Crystal & Symmetry & Method & Magnitude of the Ni spin magnetic moment with spin-orbit coupling [μ_B] & Magnitude of the Co spin magnetic moment with spin-orbit coupling [μ_B] & Magnitude of the O spin magnetic moment with spin-orbit coupling [μ_B] \\
\hline
Ni$_2$CoSbO$_6$ & P1 & r²SCAN+U & 1.66 & 2.95 & 0.14 \\